According to DFT (r2SCAN), the (110) surface of LiGaSiO4 (Imma) (remark: may be polar) has a surface energy per unit area of 1.30 J/m².
According to DFT (r2SCAN), the PdHgCs₂F₆ (210) surface (Fm3̄m, No. 225) has a surface energy per unit area of 0.40 J/m².